r²SCAN gives tetragonal Ta2HfC2Si (space group I4mm) a ΔHf of -0.4 eV atom⁻¹.
r²SCAN gives rhombohedral BaGa2As2O7 (space group R32) (remark: signs depend on the cell's orientation) a bare electronic contribution to r11 of 0.90 pm/V and a bare electronic contribution to r41 of 0.00 pm/V.
PET-OMat-S (machine-learned potential) gives tetragonal NbGeAs (space group I4mm) a lowest Γ-point phonon frequency excluding acoustic modes (imaginary reported as negative) of 152.8 1/cm.
r²SCAN predicts that hexagonal TlPuO2(CO3) (space group P63/mmc) has an E_hull of 0.0 meV/atom, an E_coh per atom of 5.56 eV atom⁻¹, a volumetric mass density of 7.48 g cm⁻³ and a formation energy with SOC of -2.154 eV atom⁻¹.
r²SCAN predicts that TmNi2Ge2 (space group I4/mmm) has a ΔHf of -0.7 eV atom⁻¹.
r²SCAN gives monoclinic ZrPd8Ga2 (space group C2/m) a PDOS(EF) of zirconium 4d orbitals per eV per atom of Zr of 0.86, a PDOS(EF) of palladium 4d orbitals per eV per atom of Pd of 0.25, a PDOS(EF) of gallium 4s orbitals per eV per atom of Ga of 0.12 and a PDOS(EF) of gallium 4p orbitals per eV per atom of Ga of 0.41.
r2SCAN+U gives SrLa2Co3O9 (space group C2/c) a ΔHf of -2.3 eV atom⁻¹.
r²SCAN gives orthorhombic Hf2Be2Tl (space group Cmmm) a reflectivity at 450 nm of 49 %, a reflectivity at 550 nm of 47 %, a reflectivity at 633 nm of 49 % and a reflectivity at 650 nm of 49 %.
HSE predicts that CdAl2Te2Se2 (space group C2) has a calculated energy band gap of 2.4 eV.
r²SCAN predicts that hexagonal AuRhO2 (space group P63/mmc) has an in-plane electron effective mass m*ab of 0.62 m_e and an electron mass parallel to the c-axis of 0.48 m_e.
GGA-PBEsol gives MgZnSn2O6 (space group Imm2) an average electron effective mass of 0.27 m_e.
r2SCAN with HSE06 band edges predicts that substitutional Sb on the Te site (Sb_{Te}) in trigonal AgAsTeO6 (space group P-31c) (in equilibrium with the phases into which the crystal would decompose) (remark: further charges may be stable) has a defect formation energy E^f for a mid-gap Fermi level of 0.74 eV.